[r²SCAN] Cs3PaF8 (I4/mmm): r2SCAN Eg w/o SOC = 5.09 eV
[r²SCAN] SbCl4F (I-4): r2SCAN Eg w/o SOC = 1.92 eV
[r²SCAN] Rb2Tl2PoO6 (C2/m): r2SCAN Eg w/o SOC = 1.91 eV
[r²SCAN] Na2Tl2P2S6 (C2/m): r2SCAN Eg w/o SOC = 2.10 eV
[r²SCAN] Cs3BS3 (P21/c): r2SCAN Eg w/o SOC = 2.86 eV
[r²SCAN] RbNaSiS3 (P-1): r2SCAN Eg w/o SOC = 3.48 eV
[r²SCAN] BaZrSe3 (Pm-3m): r2SCAN Eg w/o SOC = 0.40 eV
[r²SCAN] SrCrThN4 (P21/m): r2SCAN Eg w/o SOC = 1.96 eV